First-principles data

Q: What does DFT-r2SCAN give for In3Rh4Sc in R-3m, rhombohedral (shear strain of +4.5% between the [1-100] and [0001] directions)?
A: The ⟨d_NN⟩ is 2.744 Å, the minimum first-shell distance around In is 2.737 Å and the maximum distance from In to its first-shell neighbors is 2.833 Å.

Q: What does DFT-r2SCAN give for In4N3P in Cm (+2.4% biaxial strain in the (001) plane, other dimensions held)?
A: The ⟨d_NN⟩ is 2.251 Å, the minimum first-shell distance around P is 2.470 Å and the maximum distance from P to its first-shell neighbors is 2.516 Å.